compound & symmetry & case & functional & result \\
\hline
LiAlB2O5 & C2/c & - & r²SCAN & electron Frohlich coupling 2.12; electron polaron binding 194 meV; electron polaron mass 0.89 m_e; hole Frohlich coupling 7.54; mean longitudinal polar phonon 89 meV \\
Rh2HfIn & P4/mmm, no. 123 & - & r²SCAN & states at the Fermi level per eV per atom of its element (Rh 4d) 0.39; states at the Fermi level per eV per atom of its element (Hf 5d) 0.33; states at the Fermi level per eV per atom of its element (In 5s) 0.069; states at the Fermi level per eV per atom of its element (In 5p) 0.22 \\
padmaite (BiPdSe) & - & - & r²SCAN & plasma frequency 2.84 eV; rms Fermi velocity 4.05 ×10⁵ m/s; resistivity times mean free path 28.0 ×10⁻¹⁶ Ω m² \\
FeRhCoSi & F-43m, no. 216 & +2% uniaxial strain parallel to [001] & r²SCAN & lowest optical phonon at the zone centre (negative if imaginary) 194.1 cm⁻¹ \\